[r2SCAN+rVV10] C₁₂H₈Br₂MnN₄ in Pnnm, #58: n-type DOS effective mass = 5.7 m₀, 300 K effective density of conduction-band states N_C = 3.4e+20 cm^-3, energy of the next same-spin conduction band above the lowest conduction band = 0.00 eV, effective mass of a hole (m*_h) = 3.2 m₀, hole DOS mass m_dh = 6.5 m₀, 300 K effective density of valence-band states N_V = 4.1e+20 cm^-3